Calculated properties

[r²SCAN with spin–orbit coupling] LiAgCaCl4 (lithium silver calcium chloride) [Imma, orthorhombic]: energy separation of the spin-split valence bands = 0.00 meV, k-linear spin-splitting coefficient of the valence band = 0.00 eV Å, spin splitting of the conduction band = 0.00 meV, spin-splitting coefficient αCB = 0.00 eV Å
[BEEF-vdW] Sc8Ru2ZnHg [I4/mmm] (remark: doubtful: it includes the strain energy of another functional's geometry): E_f = -0.3 eV/atom